At the HSE06 with spin–orbit coupling level, holes in ZnScGaO4 (space group R3m) shows a maximum S²σ/τ at 300 K of 13 ×10¹⁰ W/(m K² s), a maximum S²σ/τ at 600 K of 31 ×10¹⁰ W/(m K² s) and a maximum S²σ/τ at 900 K of 48 ×10¹⁰ W/(m K² s).
At the r2SCAN level, NiPtCuGa (space group Pmmm) shows a magnitude of the Cu quadrupole coupling constant of 19.2 MHz, a max. NQR freq. (Cu) of 10.1 MHz, a gallium electric field gradient (Vzz) of 2.26 ×10²¹ V/m², a Ga quadrupolar asymmetry parameter ηQ of 0.30, a magnitude of the Ga quadrupole coupling constant of 9.35 MHz and a max. NQR freq. (Ga) of 4.75 MHz.
According to r²SCAN+rVV10, IrAsS₃ (space group Pnma) has an atomic volume of 21 A^3/atom.
At the r²SCAN+rVV10 with HSE06 band edges level, a Zn-on-Hg antisite defect in Mg₂HgZnSe₄ (space group I4̄2m) (under the most favorable growth conditions for the defect) shows an energy of defect formation with the Fermi level at the gap centre of 0.07 eV.
At the rev-vdW-DF2 level, InAl3AsBi3 (space group Amm2) shows a lowest optical phonon frequency at Γ (imaginary shown as negative) of 33.29 cm-1.
At the r²SCAN with spin–orbit coupling level, electrons in CaZr4(PO4)6 (space group R-3) (remark: The electrons are so heavy that they may hop rather than move in bands, which the calculation assumes) shows a thermopower at 300 K for a doping level of 1e+18 cm⁻³ of -740 μV/K, a thermopower at 300 K for a doping level of 1e+19 cm⁻³ of -542 μV/K, a thermopower at 300 K for a doping level of 1e+20 cm⁻³ of -342 μV/K and a thermopower at 300 K for a doping level of 1e+21 cm⁻³ of -130 μV/K.
At the r2SCAN level, Bi₇Cu₄S₁₂ (space group C2/m) shows a Bi 6s PDOS per atom integrated over occupied states of 1.9, an occupied Bi 6s band centre relative to EF of -11.78 eV, a Bi 6p PDOS per atom integrated over occupied states of 2.3, a Cu 3d PDOS per atom integrated over occupied states of 9.7, an occupied Cu 3d band centre relative to EF of -2.69 eV and a S 3p PDOS per atom integrated over occupied states of 4.7.
According to r²SCAN+U, CaNi₄O₈ (space group R3̄m) has a modulus of rigidity (G) of 59.2 GPa, an elastic modulus of 150 GPa, a Poisson's ratio ν of 0.27, a density ρ of 4.32 g cm⁻³, a bulk modulus of elasticity of 99.0 GPa and an elastic anisotropy (universal index) of 1.9.
According to optB88-vdW, Hf₃TaC₄ (space group Cmmm) has an atomic volume of 12 A^3/atom.
At the HSE06 level, Rh₆In₃BiS₄ (space group P2/m) shows an atomic volume of 18 A^3/atom.
At the HSE06 level, S incorporated on the Ga site in amorphous Ga₂O₃ (avg. over sites) (remark: this method failed its lab check; a learned potential made the glass) shows a (+1/+2) thermodynamic transition level above the valence band edge of 1.15 eV, a (+1/+2) thermodynamic transition level below the conduction band edge of 2.60 eV, a (+1/+3) thermodynamic transition level above the valence band edge of 2.45 eV and a (+1/+3) thermodynamic transition level below the conduction band edge of 1.30 eV.
At the HSE06 level, the CdC₁₂N₂H₁₀Br₂(011̄) surface (space group P1̄) (outermost layer H, subsurface Br, from the bulk band edges) shows a surface ionization potential (IP) of 6.3 eV.
According to r²SCAN+rVV10, Sr2As (space group I4/mmm) has a number of interstitial electrons per formula unit of 0.28.
According to PBEsol+DMFT, antiperovskite tetramanganese nitride (space group Pm3̄m) (at a pressure of 6 GPa) has a largest long-lived d-shell local moment in the paramagnetic state of 3.790 μ_B and a largest instantaneous d-shell magnetic moment of 3.898 μ_B.
According to r²SCAN+rVV10, a BaZrO₃(100) (Pm3̄m)/LaN(100) (Fm3̄m) junction has an interfacial work of separation of 1.29 J m⁻², a minimum distance across the interface d_min of 2.27 angstrom and an interface dipole potential step ΔV of 1.21 eV.
According to r²SCAN+rVV10, AgIn₅Se₈ (space group P4̄2m) (temperature: 600 K) has a median mean free path of heat carriers of 8.6 nm, a median speed of heat-carrying phonons of 1.4 km s⁻¹ and a median lifetime of the phonons responsible for heat conduction of 5.8 ps.
According to r²SCANh, Ca2Ge3O8 (space group C2/m) (remark: without LO-TO splitting) has an ω_max(Γ) of 727 cm-1.
According to r2SCAN, Ti₆CuP₂ (space group P6̄2m) has an Im ε_inter at ħω = 0.5 eV of 38, an Im ε_inter at ħω = 0.75 eV of 31, an Im ε_inter at ħω = 1 eV of 36, an Im ε_inter at ħω = 1.25 eV of 35, an Im ε_inter at ħω = 1.5 eV of 29 and an Im ε_inter at ħω = 2 eV of 23.
At the r²SCAN+rVV10 level, silver antimony sulfide (AgSbS₂) (space group P2₁/m) shows a me* at 11° from c of 0.21 mₑ, a b-axis electron effective mass of 0.48 mₑ and an effective electron mass at 11° to the a* axis of 0.52 mₑ.
According to r2SCAN, the complex formed by H in an interstitial position and F incorporated on the O sublattice in zircon-type ZrSiO₄ (remark: the host may rearrange around F_O(-1)) has an E_bind (F(O)′ + Hᵢ′ ⇌ (F(O)-Hᵢ)′′, > 0 is attractive) of 0.04 eV.
According to r2SCAN, Co4Ge (space group P213) has a site magnetic moment (max.) of 1.93 μ_B, a saturation magnetization of 1.38 T, a magnitude of the spin polarisation of the Fermi-level density of states of 63 % and an energy change from FM to the most stable non-FM ordering of 111 meV per magnetic atom.
According to HSE06, MgTlInSnS₄ (space group I222) has an atomic volume of 26 A^3/atom.
According to r²SCAN+rVV10, amorphous C56B30N14 at 2.801 g/cm³ (remark: a learned potential made the glass; this method failed its lab check; its conductivities tend to be low) has a kAF (T = 300 K) of 1.99 W/mK and a thermal diffusivity α at 300 K of 0.886 mm²/s.
According to r2SCAN, Rh₄Ir₂Pt₃ (space group C2/m) has an atomic volume of 14 A^3/atom.